Simulation summary

At the HSE06 level, RbNaZnSe2 (rubidium sodium zinc selenide) (C2/c) shows a unit cell volume of 586.2 Å³, a number of atoms in the cell of 20 and a volume per atom of 29.31 Å³.
At the r2SCAN+rVV10 level, RbBe2CN3 (C2/c) shows a unit cell volume of 397.9 Å³ and a number of atoms in the cell of 28.
At the PBE+D3(BJ) level, Bi2Te3-type In2Te3 shows a unit cell volume (hexagonal axes, 15 atoms) of 449.7 Å³.
At the r2SCAN+rVV10 level, Ta2SnO5Cl2 (I4/mmm) shows a unit cell volume of 343.4 Å³, a number of atoms in the cell of 20 and a volume per atom of 17.17 Å³.
According to PBEsol, Rh2CuGe (rhodium copper germanide) (Fm-3m) has a unit cell volume of 206.5 Å³, a number of atoms in the cell of 16 and a volume per atom of 12.90 Å³.
At the r2SCAN level, La2SSe2 (Immm) shows a unit cell volume of 338.0 Å³ and a number of formula units Z of 2.
At the r2SCAN level, MoHfSi2C4 (P3m1) shows a unit cell volume of 98.91 Å³ and a number of atoms in the cell of 8.
At the PBEsol level, CdZn3S2Se2 (Cmm2) shows a unit cell volume of 353.7 Å³ and a number of atoms in the cell of 16.